With r2SCAN+U, we obtain for CoO2 [Pbcn] an interband ε2 (3 eV) of 6.9 and an interband ε2 (5 eV) of 9.9.
With r2SCAN+rVV10 with HSE06 band edges, we obtain for the Re_Mo defect in 2H-MoS2 [P6_3/mmc] (growth conditions most conducive to defect formation) (remark: further charges may be stable; The perfect crystal gains by a distortion that a defect or a carrier set off in another calculation, so it is probably unstable at 0 K, and these numbers are for the undistorted form) a formation energy with Fermi level in mid gap of 0.73 eV.
With r2SCAN+rVV10, we obtain for CsRbBr2 [P4/mmm] an electron mass (in the ab plane) of 0.32 m_e and an electron mass (along c) of 0.33 m_e.
Calculations on Ca5Ga6O14 [Cmc2_1] (temp. 600 K) with r²SCAN yield a lattice thermal conductivity within one 100 nm grain (a) of 1.5 W/(m K), a lattice thermal conductivity within one 100 nm grain (b) of 1.4 W/(m K) and a lattice thermal conductivity within one 100 nm grain (c) of 1.4 W/(m K).